Calculated properties

1. Ac₃CuGeO₇ (P6₃): r²SCAN largest longitudinal piezoelectric stress coefficient 0.29 C/m², largest longitudinal piezoelectric strain coefficient 1.6 pC/N, largest longitudinal piezoelectric voltage coefficient 10.3 mV m/N, largest piezoelectric shear coefficient 3.3 pC/N, hydrostatic piezoelectric coefficient 1.9 pC/N, largest coupling of a longitudinal thickness vibration 0.3 %
2. Na₃AsS₄ (Cmc2₁): r²SCAN largest longitudinal piezoelectric stress coefficient 0.34 C/m², largest transverse coefficient e31,f of a clamped film 0.45 C/m²
3. TbInTa₂O₈ (P2): GGA-PBEsol largest longitudinal piezoelectric stress coefficient 1.90 C/m², hydrostatic piezoelectric coefficient 3.6 pC/N, largest coupling of a longitudinal thickness vibration 9.8 %, least principal strain coefficient in a field along the polar axis -4.4 pC/N, largest coupling of a shear thickness vibration 68.3 %
4. NaAsF₄ (C2): GGA-PBEsol largest longitudinal piezoelectric stress coefficient 0.40 C/m², largest longitudinal piezoelectric strain coefficient 22.7 pC/N, largest longitudinal piezoelectric voltage coefficient 543.3 mV m/N, largest piezoelectric shear coefficient 35.5 pC/N, hydrostatic piezoelectric coefficient 11.7 pC/N, largest coupling of a longitudinal thickness vibration 11.8 %